Calculated properties

formula  symmetry  system  method  result
Hg2Ge2P3Sb  C2  -  r²SCAN  wavenumber of the lowest-lying optical phonon at the Brillouin zone centre (negative if imaginary) 30.45 1/cm
TiSn4S4Se6  P3m1  +0.75% (0001) biaxial strain  r²SCAN+D3(BJ)  wavenumber of the lowest-lying optical phonon at the Brillouin zone centre (negative if imaginary) 13.15 1/cm
In5PBi2Sb2  R3m  -  r²SCAN  wavenumber of the lowest-lying optical phonon at the Brillouin zone centre (negative if imaginary) 20.67 1/cm
AgBaIrH6 (silver barium iridium hydride)  F-43m  -  PBEsol+D3(BJ)-ATM  wavenumber of the lowest-lying optical phonon at the Brillouin zone centre (negative if imaginary) 28.83 1/cm; mean electronic dielectric constant ε∞ 5.453; static refractive index n(0) averaged over directions 2.335; refractive index difference ne − no 0.000
rock-salt PbSe  -  +2.4% (110) biaxial strain  r²SCAN  wavenumber of the lowest-lying optical phonon at the Brillouin zone centre (negative if imaginary) -43.88 1/cm
Ta5Cr  P4/mmm  -  PET-OMat-S (machine-learned potential)  wavenumber of the lowest-lying optical phonon at the Brillouin zone centre (negative if imaginary) 47.48 1/cm
Ru-Al compound RuAl2  I4/mmm  -2.25% uniaxial deformation along [110]  GAM  wavenumber of the lowest-lying optical phonon at the Brillouin zone centre (negative if imaginary) 281.5 1/cm
SnCuLiMgS4  I-4  +3% (001) biaxial strain  r²SCAN  wavenumber of the lowest-lying optical phonon at the Brillouin zone centre (negative if imaginary) 84.65 1/cm